[DFT-r2SCAN] Fe4ZrSb in F-43m: DOS at E_F = 0.21 per eV per atom